Computed values

formula & space group & method & unit cell volume (Z = 1) [Å³] & volume per atom [Å³] \\
\hline
CuGeAlAs2 & Pmmm & SevenNet-l3i5 (machine-learned potential) & 103.7 & 20.75 \\